Computed values

formula	symmetry	functional	remark	result
MnCo2Al3	P4/mmm	r2SCAN	doubtful	unit cell volume (6 atoms) 72.21 Å³
C18H8N4O2	C2/m	SevenNet-0+D3(BJ) (machine-learned potential)	-	unit cell volume (Z = 2) 601.4 Å³
tetragonal GeS2	I-42d	PBEsol	-	unit-cell volume (12 atoms) 281.8 Å³
Ge4S5TeSe2	Cm, No. 8	PET-MAD-S 1.6 (machine-learned potential)	-	volume of the conventional unit cell (24 atoms) 515.2 Å³